Computed values

At the DFT (PBE) level, rhombohedral CrN [R-3m] shows a largest atomic moment of 0.10 μB, a magnetisation of 0.06 T, a size of the spin polarisation at Fermi level of 4 % and a lead of parallel spins over the best other order of 0.0 meV per magnetic atom. When CrN (phase not stated) is measured, the ordered moment is 2.36 μB (for Cr, 4.2 K, low-temperature distorted phase, neutron diffraction). According to DFT (r2SCAN), monoclinic Cd3HgP2I2 [P2_1] has a formation energy of -0.38 eV per atom. According to G0W0 with the Bethe-Salpeter equation (from r²SCAN), cubic InKRb2H6 [Fm-3m] (remark: estimated for the indirect exciton, with the direct one at 3.80 eV) has a calculated optical gap by G0W0 and the Bethe-Salpeter equation of 3.48 eV. At the TASK level, ZnSe (+1.6% isotropic strain within the (001) plane) shows a calculated smallest direct gap of 2.775 eV. Experiment gives unstrained ZnSe (F-43m) a band gap of 2.8 eV (0 K).